Computed values

Crystal & Space group & Case & Method & Remark & Result \\
\hline
Fr2PuO4 & I4/mmm & - & r2SCAN+U & - & sizes of spin moments (with spin-orbit coupling, Pu) 1.69 μB \\
BiInNbO6 & P4_2nm & - & DFT-r2SCAN & - & unscreened plasma energy of free electrons 2.26 eV; least unscreened plasma energy over polarisations 0.85 eV; lowest plasmon 1.19 eV; width of clear window above plasmon 0.42 eV; sunlight absorbed by an opaque piece 74 %; daylight through a 10 nm film 67 % \\
Sn3S4Se2 & R3 & 2D slab, 2-layer stack & DFT (LDA) & - & cleavage energy 0.29 J/m2 \\
Ru2RhNiAl4 & Pmm2 & -3% [100] uniaxial strain & vdW-DF2 & - & energy relative to the unstrained cell 9.532 meV/atom; uniaxial stress, positive in tension -7.160 GPa \\
zinc orthotitanate & R-3 & - & DFT-HSE06 & - & net moment 0.00 μB/atom \\
MnPd8Sn2 & Immm & - & DFT-r2SCAN & - & plasma frequency 4.18 eV; rms Fermi velocity 5.67 ×10⁵ m/s; resistivity times mean free path 17.2 ×10⁻¹⁶ Ω m²; lowest plasma frequency 3.85 eV; highest plasma frequency 4.36 eV; resistivity times mean free path along best axis 15.4 ×10⁻¹⁶ Ω m² \\
NaMnICl2 & P2_1/m & - & r2SCAN+U+rVV10 shifted to the HSE06 gap & - & refractive index at long wavelengths 1.72; electronic permittivity 2.96; refractive index at 589 nm 1.76; birefringence at long wavelengths 0.071; birefringence at 589 nm 0.083; Abbe number 28 \\
WSSe/ZrSSe bilayer & - & - & r2SCAN+rVV10 with HSE06 band edges & - & electron barrier from the lower sheet into the upper 1.58 eV \\
MgZr3Cu4 & I4/mmm & - & DFT-r2SCAN & - & resistivity times mean free path along worst axis 15.5 ×10⁻¹⁶ Ω m²; spin polarisation of current -5 % \\
MgGe3S2Se2 & R-3m & - & DFT (LDA) & - & hole mass (harmonic mean over directions) 0.182 m_e \\
Li4Pa3NpTe8 & R-3m & - & r2SCAN+rVV10 & - & mean Bader charge (Li) 0.90 e; mean Bader charge (Pa) 1.69 e; mean Bader charge (Np) 1.60 e; mean Bader charge (Te) -1.28 e \\
ZnAl2SnAs4 & Pmn2_1 & - & DFT-r2SCAN & - & net moment 0.00 μB/atom \\
AgCuS & Pnma & interstitial S & r2SCAN with HSE06 band edges & - & unpaired electrons (charge 0) 0.00; unpaired electrons (charge -1) 1; unpaired electrons (charge -2) 0.00 \\
Hf2Rh6C & Fm-3m & (111) surface, 4.6 Å film & DFT-PBEsol & doubtful & density of states within about 0.2 eV of the Fermi level 1.285 states/eV per atom \\
Ba3Cu4Si2 & C2/m & - & DFT-r2SCAN & - & unscreened plasma energy of free electrons 3.20 eV; least unscreened plasma energy over polarisations 1.63 eV; lowest plasmon 10.26 eV; plasmonic quality −ε1/ε2 at 633 nm 0.09; sunlight absorbed by an opaque piece 47 %; daylight through a 10 nm film 37 % \\
SnHg3S4 & Amm2 & - & DFT-PBEsol & - & calculated band gap 0.00 eV \\
Na3BiSiO4(CO3) & P21/m & - & DFT-r2SCAN & - & field gradient Vzz (Bi) 11.9 ×10²¹ V/m²; field gradient's asymmetry (Bi) 0.56; quadrupole coupling size (Bi) 122 MHz; highest NQR line (Bi) 19.8 MHz; field gradient Vzz (Si) 1.23 ×10²¹ V/m²; field gradient's asymmetry (Si) 0.13 \\
Hf3ZnO & Cmcm & - & DFT-r2SCAN & - & field gradient Vzz (Zn) 6.22 ×10²¹ V/m²; field gradient's asymmetry (Zn) 0.52; quadrupole coupling size (Zn) 18.4 MHz; highest NQR line (Zn) 5.26 MHz; field gradient Vzz (O) 1.22 ×10²¹ V/m²; field gradient's asymmetry (O) 0.68 \\
Tl2CeU3O12 & R-3m & - & DFT-HSE06 & - & calculated band gap 3.52 eV \\
Li4AgCu3F12 & Im-3 & - & r2SCAN+U & - & magnetisation 0.12 T; spin polarisation at Fermi level 100 % \\
GaN–a-Al0.5Si0.5O1.07N0.46 interface & - & - & DFT-r2SCAN & a learned potential made the glass & insulator density 2.552 g/cm³; insulator's optical permittivity 2.743 \\
zinc disulfate & P-1 & - & DFT-r2SCAN & - & electrons per atom (filled shells, Zn 3d) 10; band centre from the valence band top (filled shells, Zn 3d) -3.59 eV; electrons per atom (filled shells, S 3p) 1.3; band centre from the valence band top (filled shells, S 3p) -6.46 eV; electrons per atom (filled shells, O 2p) 4.9; band centre from the valence band top (filled shells, O 2p) -3.10 eV \\
La5Pb3P & P6_3/mcm & - & DFT-r2SCAN & - & field gradient Vzz (Pb) 24.1 ×10²¹ V/m²; field gradient's asymmetry (Pb) 0.07; field gradient Vzz (P) -0.91 ×10²¹ V/m²; field gradient's asymmetry (P) 0.00 \\
Ti3SnCN & P-3m1 & - & DFT-r2SCAN & - & permittivity at 633 nm (ε1) -1.7; permittivity at 633 nm (ε2) 19 \\